Q: What does r2SCAN, quasi-harmonic to first order give for benitoite (TiBaSi<sub>3</sub>O<sub>9</sub>)?
A: The α<sub>V</sub>/3 at 300 K (r2SCAN) is 3.5 ppm/K, the linear thermal expansivity α averaged from 300 K to 1000 K using the r2SCAN meta-GGA is 4.7 ppm/K, the thermodynamic Gruneisen parameter γ<sub>th</sub> at T = 300 K from the r2SCAN meta-GGA is 0.61 and the constant-volume thermal pressure coefficient at 300 K from the r2SCAN functional is 1.22 MPa/K.

Q: What does r2SCAN, quasi-harmonic to first order give for CuAu-ordered copper indium sulfide [P-4m2]?
A: The α<sub>V</sub>/3 at 300 K (r2SCAN) is 8.9 ppm/K, the linear thermal expansivity α averaged from 300 K to 1000 K using the r2SCAN meta-GGA is 9.7 ppm/K, the thermodynamic Gruneisen parameter γ<sub>th</sub> at T = 300 K from the r2SCAN meta-GGA is 1.09 and the constant-volume thermal pressure coefficient at 300 K from the r2SCAN functional is 1.94 MPa/K.

Q: What does r2SCAN, quasi-harmonic to first order give for Cu<sub>2</sub>CaSi [P2<sub>1</sub>/c]?
A: The α<sub>V</sub>/3 at 300 K (r2SCAN) is 15.2 ppm/K, the linear thermal expansivity α averaged from 300 K to 1000 K using the r2SCAN meta-GGA is 16.0 ppm/K, the thermodynamic Gruneisen parameter γ<sub>th</sub> at T = 300 K from the r2SCAN meta-GGA is 1.64 and the constant-volume thermal pressure coefficient at 300 K from the r2SCAN functional is 3.82 MPa/K.

Task: estimate the r2SCAN, quasi-harmonic to first order result for HfNi5 [F-43m].
Answer: α<sub>V</sub>/3 at 300 K (r2SCAN) 10.3 ppm/K, linear thermal expansivity α averaged from 300 K to 1000 K using the r2SCAN meta-GGA 10.9 ppm/K, thermodynamic Gruneisen parameter γ<sub>th</sub> at T = 300 K from the r2SCAN meta-GGA 1.91 and constant-volume thermal pressure coefficient at 300 K from the r2SCAN functional 6.18 MPa/K

Q: What does r2SCAN, quasi-harmonic to first order give for Hf<sub>7</sub>Sr<sub>2</sub>O<sub>16</sub> [R-3]?
A: The α<sub>V</sub>/3 at 300 K (r2SCAN) is 6.9 ppm/K, the linear thermal expansivity α averaged from 300 K to 1000 K using the r2SCAN meta-GGA is 8.1 ppm/K, the thermodynamic Gruneisen parameter γ<sub>th</sub> at T = 300 K from the r2SCAN meta-GGA is 1.56, the constant-volume thermal pressure coefficient at 300 K from the r2SCAN functional is 4.01 MPa/K, the linear thermal expansion coefficient along the a axis at 300 K (r2SCAN) is 7.0 ppm/K and the α<sub>b</sub> (300 K, r2SCAN) is 7.0 ppm/K.

Q: What does r2SCAN, quasi-harmonic to first order give for ZnCu<sub>4</sub> [I4/m]?
A: The α<sub>V</sub>/3 at 300 K (r2SCAN) is 15.9 ppm/K, the linear thermal expansivity α averaged from 300 K to 1000 K using the r2SCAN meta-GGA is 16.5 ppm/K, the thermodynamic Gruneisen parameter γ<sub>th</sub> at T = 300 K from the r2SCAN meta-GGA is 2.10 and the constant-volume thermal pressure coefficient at 300 K from the r2SCAN functional is 7.00 MPa/K.

Q: What does r2SCAN, quasi-harmonic to first order give for YTa3N6 [P21/m]?
A: The α<sub>V</sub>/3 at 300 K (r2SCAN) is 8.3 ppm/K, the linear thermal expansivity α averaged from 300 K to 1000 K using the r2SCAN meta-GGA is 9.4 ppm/K, the thermodynamic Gruneisen parameter γ<sub>th</sub> at T = 300 K from the r2SCAN meta-GGA is 2.31 and the constant-volume thermal pressure coefficient at 300 K from the r2SCAN functional is 6.18 MPa/K.

Task: estimate the r2SCAN, quasi-harmonic to first order result for Cu2ZnSnSe2S2 [Fmm2].
Answer: α<sub>V</sub>/3 at 300 K (r2SCAN) 9.7 ppm/K, linear thermal expansivity α averaged from 300 K to 1000 K using the r2SCAN meta-GGA 10.5 ppm/K, thermodynamic Gruneisen parameter γ<sub>th</sub> at T = 300 K from the r2SCAN meta-GGA 1.11 and constant-volume thermal pressure coefficient at 300 K from the r2SCAN functional 2.00 MPa/K